formula & space group & functional & resistivity times mean free path along worst axis [×10⁻¹⁶ Ω m²] \\
\hline
Mg$_{8}$ZnGa$_{2}$ & C2/m & r2SCAN & 16.4 \\
MgNbB$_{4}$ & Immm & r2SCAN & 22.8 \\